Computed values

Crystal  Space group  Functional  Result
Cr2Ti3V(PO4)6  P1  r2SCAN+U  nearest neighbours (P–O) 1.50 Å; nearest neighbours (Ti–O) 1.86 Å; nearest neighbours (V–O) 1.94 Å; nearest neighbours (Cr–O) 2.11 Å
La2YMg  I4/mmm  r²SCAN  nearest neighbours (Y–Mg) 3.36 Å; nearest neighbours (La–Mg) 3.39 Å; nearest neighbours (La–La) 3.73 Å
monoclinic Pd₇Zn₃  C2/m  r²SCAN  nearest neighbours (Pd–Zn) 2.52 Å
monoclinic SrPt₂SnSb  P2₁/m  r²SCAN  nearest neighbours (Pt–Sb) 2.68 Å; nearest neighbours (Pt–Sn) 2.69 Å; nearest neighbours (Sr–Pt) 3.14 Å
double perovskite Ba₂LuSbO₆  -  r²SCAN  nearest neighbours (Sb–O) 1.99 Å; nearest neighbours (Lu–O) 2.19 Å; nearest neighbours (Ba–O) 2.96 Å
rhombohedral LaSc₂Pd₄Zn  R3̄m  r²SCAN  nearest neighbours (Pd–Zn) 2.62 Å; nearest neighbours (Sc–Pd) 2.70 Å; nearest neighbours (La–Pd) 3.18 Å
PtAl4Si  R-3m  r²SCAN  nearest neighbours (Pt–Al) 2.47 Å; nearest neighbours (Al–Si) 2.61 Å
hexagonal CaMg₂Ga₆  P6/mmm  r²SCAN  nearest neighbours (Ga–Ga) 2.44 Å; nearest neighbours (Mg–Ga) 3.08 Å; nearest neighbours (Ca–Ga) 3.12 Å
monoclinic Tl₂AuAsS₄  P2₁/m  r2SCAN+rVV10  nearest neighbours (As–S) 2.14 Å; nearest neighbours (Au–S) 2.30 Å; nearest neighbours (Tl–S) 3.04 Å
Ta6CrRh  I4/mmm  r²SCAN  nearest neighbours (Ta–Cr) 2.74 Å; nearest neighbours (Ta–Rh) 2.74 Å; nearest neighbours (Ta–Ta) 2.81 Å
triclinic C₁₀H₈CoN₈O₂  P1̄  r2SCAN+rVV10  nearest neighbours (C–H) 1.08 Å; nearest neighbours (C–N) 1.16 Å; nearest neighbours (O–N) 1.30 Å; nearest neighbours (Co–N) 2.01 Å
tetragonal Mg₃AuZn₂  P4/mmm  r²SCAN  nearest neighbours (Mg–Au) 2.81 Å; nearest neighbours (Mg–Zn) 2.83 Å